Computed values

crystal; space group; method; result
carbon dioxide; P42/mnm, #136; DFT (LDA); cell volume V (6 atoms) 49.43 Å³
Mg3ScLuLa; I4/mmm, #139; DFT-PBEsol; "cell volume V 616.7 Å³; number of formula units Z 4; volume per atom 25.70 Å³"
Rh3F4; P1, #1; DFT (r2SCAN); cell volume V (77 atoms) 931.7 Å³
palladium; Fm-3m, #225; DFT-PBE; cell volume V (4 atoms) 62.00 Å³
Ga6NP2As3; P3m1, #156; PET-OMat-S (machine-learned potential); cell volume V (Z = 1) 248.9 Å³
AlY2ScO6; P-6m2, #187; DFT-PBE; "cell volume V 128.9 Å³; number of formula units Z 1"
PdCoNb; Imm2, #44; DFT-PBEsol; "cell volume V 84.72 Å³; number of formula units Z 2"
Al3PAsSb; P3m1; PET-MAD-S 1.6 (machine-learned potential); "cell volume V 145.0 Å³; number of atoms in the cell 6"
TaNbO5; Pm; DFT-PBEsol; cell volume V (7 atoms) 96.41 Å³
Zn3SeTe2; Immm, #71; PET-OMat-S (machine-learned potential); cell volume V (Z = 2) 271.6 Å³
InS; P63/mmc; PBE+D3(BJ); cell volume V (Z = 4) 210.2 Å³
In7Ni9K2Sb4; R-3m, #166; r2SCAN+rVV10; cell volume V (hexagonal axes, Z = 3) 1316 Å³
Zn5SeTe4; R3m; DFT-PBEsol; "cell volume V (hexagonal axes) 804.8 Å³; number of formula units Z 3"
WV2C3; P-62c, #190; LAK; cell volume V (12 atoms) 118.3 Å³
Pb3SnAu2Sr3; Cm, #8; SOGGA; cell volume V (18 atoms) 519.6 Å³
thortveitite-type scandium pyrogermanate; -; DFT (r2SCAN); "cell volume V 274.3 Å³; number of formula units Z 2"